YPd3Au4 [I4/mmm]
functional: r²SCAN
occupation n_4d per Y atom: 2.0
E_F-referenced center of mass of the occupied Y 4d partial DOS: -3.77 eV
occupation n_4d per Pd atom: 9.4
E_F-referenced center of mass of the occupied Pd 4d partial DOS: -2.44 eV
occupation n_5d per Au atom: 9.7
E_F-referenced center of mass of the occupied Au 5d partial DOS: -4.56 eV

CdAs [Pbca]
functional: r²SCAN
mean net atomic charge of Cd from Bader analysis: 0.54 e
mean net atomic charge of As from Bader analysis: -0.54 e

Ag₃AuCd [Cm], (203̄) slab
functional: r²SCAN
specific surface energy: 1.0 J/m^2

Fr₃Fe₂Cl₉ [P6₃/mmc]
functional: r²SCAN+U+rVV10
phonon contribution to the Helmholtz free energy (T = 50 K): 25 meV per atom
phonon contribution to the Helmholtz free energy (T = 100 K): 18 meV per atom
phonon contribution to the Helmholtz free energy (T = 200 K): -9 meV per atom
phonon contribution to the Helmholtz free energy (T = 298 K): -46 meV per atom
phonon contribution to the Helmholtz free energy (T = 600 K): -204 meV per atom
phonon contribution to the Helmholtz free energy (T = 1000 K): -473 meV per atom

pyrite-type CdS₂
functional: r²SCAN
rms atomic displacement of cadmium per Cartesian direction at 298 K: 0.120 Å
rms atomic displacement of sulfur per Cartesian direction at 298 K: 0.100 Å

BaPtGa2 [Cmcm]
functional: r²SCAN
energy width ΔE of the hyperbolic window: 0.00 eV
avg. Im ε_inter for λ from 800 to 2500 nm: 29

C₅H₈CuO₅ [P2₁/c]
functional: r²SCAN+rVV10
second-order elastic constant C11: 25.9 GPa
second-order elastic constant C12: 10.7 GPa
second-order elastic constant C13: 14.1 GPa
second-order elastic constant C22: 75.6 GPa
second-order elastic constant C23: 25.5 GPa
second-order elastic constant C33: 48.9 GPa

BaAs₂O₆ [P3̄1m]
functional: r²SCAN
splitting of the top two valence bands: 0.07 eV